The zinc–calcium complex (Zn_Ga–Ca_Ga) in beta-Ga2O3 in C2/m, no. 12 was studied in HSE06 (remark: shallow levels aren't counted), where its lowest stable charge equals -2 e. Y3Al3Si2 in Cmcm was studied in r2SCAN, where its energy of formation equals -0.62 eV per atom. Within r2SCAN, hexagonal NaSc2S3 in P6_3/mmc, no. 194 is found to have a nearest neighbours (Sc–S) of 2.57 Å and a nearest neighbours (Na–S) of 2.87 Å. monoclinic C12H2F8N2S4 in P2_1/c, no. 14 was studied in r2SCAN + SOC, where its valence spin splitting equals 0.00 meV, its valence spin splitting coefficient α equals 0.00 eV Å, its conduction spin splitting equals 0.00 meV and its conduction spin splitting coefficient α equals 0.00 eV Å. Within HSE12s, tetragonal Al5N4As in I-4m2, no. 119 is found to have a calculated band gap of 0.00 eV. monoclinic Zn2MnPd2O8 in C2/m, no. 12 (temperature: 600 K) was studied in r2SCAN, where its cubic forces at classical thermal displacements percent of harmonic equals 20, its four phonon percent of heat carrying phonons scattering equals 15 and its tunnelling percent of conductivity equals 9. Within r2SCAN, tetragonal YSc2ZnO in P4/mmm, no. 123 is found to have a reflectance (450 nm) of 53 %, a reflectance (550 nm) of 54 %, a reflectance (633 nm) of 55 % and a reflectance (650 nm) of 56 %. Within HSE06, the (11-20) face of rhombohedral CaSb in R3m, no. 160 (7.2 Å slab) is found to have a surface electron affinity of 3.70 eV. Within r2SCAN+U, cubic perovskite KVF3 is found to have a shear modulus of 38 GPa and a Young's modulus of 97 GPa. Mg4In5Sn2 in P2/m was studied in r2SCAN, where its shear modulus equals 14.2 GPa, its Young's modulus equals 38.5 GPa, its Poisson ratio equals 0.36, its density equals 5.69 g/cm³, its hydrostatic bulk modulus equals 44.6 GPa and its universal anisotropy index equals 0.84. monoclinic Y6IrTe5 in C2/m, no. 12 was studied in r2SCAN+rVV10, where its calculated band gap with spin-orbit coupling equals 0.00 eV. Electrons in monoclinic Tl2Te3 in C2/c, no. 15 was studied in HSE06 + SOC, where its Seebeck coefficient at 300 K (doping 1e+18 per cm³) equals -386 μV/K, its Seebeck coefficient at 300 K (doping 1e+19 per cm³) equals -197 μV/K, its Seebeck coefficient at 300 K (doping 1e+20 per cm³) equals -86 μV/K and its Seebeck coefficient at 300 K (doping 1e+21 per cm³) equals -32 μV/K.